Calculated properties

Formula, Symmetry, Theory, Cell volume (8 atoms) [Å³], Volume per atom [Å³]
AlGa3P4, No. 156, LDA, 157.6, 19.70